According to r2SCAN, C-type yttria has a bulk modulus B of 149 GPa. Experiment gives it a bulk modulus of 143 GPa.
At the r2SCAN level, SrCaCd$_2$O$_4$ (strontium calcium cadmium oxide) in Cmmm, #65 shows an electron effective mass along b of 0.19 m_e, an electron effective mass m$_e$* along the a direction of 0.20 m_e and an electron effective mass along the c axis of 0.20 m_e.
According to r2SCAN, LaMgPt$_2$P$_2$ (lanthanum magnesium platinum phosphide) in P$\bar{3}$m1, #164 has an electric field gradient V$_{zz}$ at La of -0.62 ×10²¹ V/m², a La-site field-gradient asymmetry parameter of 0.00, a magnitude of the La quadrupole coupling constant of 3.08 MHz, a highest nuclear quadrupole resonance frequency of lanthanum of 0.661 MHz, an electric field gradient V$_{zz}$ at Mg of 0.09 ×10²¹ V/m² and a Mg-site field-gradient asymmetry parameter of 0.00.
According to r2SCAN+rVV10, AgIn2AsTe2 in I-4m2 (at 300 K) has an intragrain lattice thermal conductivity along a for a grain size of 100 nm of 1.7 W m-1 K-1, a grain-interior phonon thermal conductivity parallel to b at 100 nm grain size of 1.7 W m-1 K-1 and a κ$_L$ ∥ c (within one 100 nm grain) of 0.75 W m-1 K-1.
According to r2SCAN+rVV10, C$_{14}$H$_{15}$NO$_2$S in P$\bar{1}$, #2 has a nearest-neighbour H–N distance of 1.02 Å, a nearest-neighbour C–H distance of 1.08 Å, a first-neighbor distance r(C–C) of 1.39 Å and a nearest-neighbour O–S distance of 1.43 Å.
At the r2SCAN level, Er$_2$NiGe (erbium nickel germanide) in Amm2, #38 shows an enthalpy of formation of -0.74 eV/atom.
At the r2SCAN+rVV10 level, the hafnium oxide (101) (tetragonal zirconia structure)–palladium(111) interface (remark: this method failed a lab check: a work of adhesion's change between two substrates) shows a work of interfacial separation per unit area of 1.33 J m-2, a work of adhesion W$_{ad}$ (at most 2γ_metal) of 1.33 J m-2 and a contact angle θ of 107 degrees.
According to r2SCAN, the La-Ni-Ga compound LaNi$_6$Ga$_4$ in P$\bar{6}$m2, #187 has a 4s orbital population per Ga atom (occupied states) of 1.2, a DOS-weighted average of E − E$_F$ over occupied Ga 4s states of -6.99 eV, a 4p orbital population per Ga atom (occupied states) of 2.4 and a DOS-weighted average of E − E$_F$ over occupied Ga 4p states of -3.56 eV.
According to TASK, alpha-lithium aluminum oxide in R$\bar{3}$m, #166 has a computed bandgap energy of 9.14 eV.
At the r2SCAN with HSE06 band edges level, the sulfur self-interstitial in scandium oxysulfide (Sc$_2$O$_2$S) in P6$_3$/mmc, #194 (in the growth regime where the defect forms most readily) shows a formation energy (charge +2, Fermi level at VBM) of 3.01 eV, a formation energy (charge +1, Fermi level at VBM) of 3.53 eV and a formation energy (charge 0, Fermi level at VBM) of 4.25 eV.
According to HSE06 + SOC, a ZnS$_{1-x}$Se$_x$ (x = 0.6875)/Hg$_x$Mg$_{1-x}$S (x = 0.3125) heterostructure (substrate: GaAs(001)) has a conduction band offset ΔE$_c$ (positive if lower in ZnS$_{0.3125}$Se$_{0.6875}$) of -0.546 eV, a valence band offset ΔE$_v$ (positive if lower in Hg$_{0.3125}$Mg$_{0.6875}$S) of 0.686 eV, a computed bandgap of ZnS$_{0.3125}$Se$_{0.6875}$ of 2.455 eV and a computed bandgap of Hg$_{0.3125}$Mg$_{0.6875}$S of 2.594 eV.
According to r2SCAN+U, BiMnVO5 in P-1 has a hull distance of 0.0 meV/atom, a volumetric mass density of 5.80 g/cm^3 and a ΔE$_f$ with SOC of -2.019 eV/atom.
At the r2SCAN level, TiTa3N6 in P21/m shows a shear modulus of 134 GPa and a Young modulus of 345 GPa.
At the GW (G₀W₀@HSE06) level, Cu$_2$In$_2$Te$_3$S in C2, #5 shows a computed bandgap energy of 0.98 eV.
At the r2SCAN level, Sc$_2$FeAuC (scandium iron gold carbide) in P4/mmm, #123 shows an electric field gradient V$_{zz}$ at Sc of -7.71 ×10²¹ V/m², a Sc-site field-gradient asymmetry parameter of 0.17, a magnitude of the Sc quadrupole coupling constant of 41.0 MHz, a highest nuclear quadrupole resonance frequency of scandium of 8.76 MHz, an electric field gradient V$_{zz}$ at Fe of -10.6 ×10²¹ V/m² and a Fe-site field-gradient asymmetry parameter of 0.00.
At the r2SCAN+rVV10 level, InSb$_2$S$_4$Cl in C2/m, #12 (evaluated at temperature T = 300 K) shows a lattice thermal conductivity of 1.5 W m-1 K-1, a lattice thermal conductivity κ$_l$ in the absence of isotopic disorder of 1.5 W m-1 K-1, a phonon thermal conductivity for a grain size of 100 nm of 1.2 W m-1 K-1, a thermal diffusivity of the lattice of 0.93 mm²/s, a C$_V$ of 1.59 MJ/(m³ K) and a heat-capacity-weighted anharmonic phonon linewidth as a percentage of frequency of 5.4.
At the r2SCAN level, the La-Cd-Al compound LaCdAl in C2/m, #12 shows an enthalpy of formation of -0.47 eV/atom.
At the r2SCAN level, AgCuAl$_2$S$_4$ (silver copper aluminum sulfide) in I$\bar{4}$2m, #121 (evaluated at temperature T = 300 K) shows a phonon frequency at 50% of cumulative κ$_{lat}$ (grain size 100 nm) of 117 1/cm and a phonon frequency at 90% of cumulative κ$_{lat}$ (grain size 100 nm) of 233 1/cm.
At the r2SCAN level, the Ca-Ga compound CaGa$_4$ in C2/m, #12 shows a critical temperature T$_c$ (Coulomb pseudopotential μ* = 0.10) of 0.23 K and a critical temperature T$_c$ (Coulomb pseudopotential μ* = 0.16) of 0.00 K.
At the r2SCAN level, the Sc-Zr-Cu compound Sc$_5$ZrCu$_4$ in P4/mmm, #123 shows a shear modulus of 43.8 GPa, a Young modulus of 112 GPa, a ν of 0.28, a volumetric mass density of 5.17 g/cm^3, a bulk modulus −V(∂P/∂V) of 86.6 GPa and a universal anisotropy factor A$_U$ of 0.07.
According to r2SCAN, LaMg3Ir in P21/m has an ε$_1$ at 633 nm of -7.1 and an optical dielectric constant (imaginary part, 633 nm) of 19.
At the r2SCAN level, Rb$_3$ScCr$_2$S$_6$ (rubidium scandium chromium sulfide) in C2/m, #12 shows an average Bader charge of Rb of 0.79 e, an average Bader charge of Sc of 1.89 e, an average Bader charge of Cr of 1.44 e and an average Bader charge of S of -1.19 e.
At the r2SCAN level, Tl$_2$AcNp$_3$O$_{12}$ (thallium actinium neptunium oxide) in R$\bar{3}$m, #166 shows a total DOS at the Fermi energy calculated with SOC of 0.60 per eV per atom.
According to r2SCAN+U, triuranium octaoxide (U$_3$O$_8$) in Cmmm, #65 has a C44 of 34.1 GPa, a C55 of 24.8 GPa and a C66 of 35.2 GPa.